crystal  symmetry  case  theory  remark  net spin moment of the cell [μB]  largest spin moment on one atom [μB]
benitoite-type BaO9Si4  -  boron substitutional on silicon (B_Si) (6-fold site), 1 in 8  WC  -  1  0.582
Cu3FrS2  P-3m1, No. 164  neutral oxygen interstitial (O_i), 36-atom cell  DFT-r2SCAN  doubtful: the moment doesn't fit the electron count, so bands are partly filled on this k-mesh  1.895  0.445
wurtzite CdTe  P63mc  Co substituting for Cd, 1 in 18  DFT-r2SCAN  -  2.992  2.384
rutile TiO2  P42/mnm  Rh substituting for Ti, 1 in 16  optB88-vdW  -  1  0.503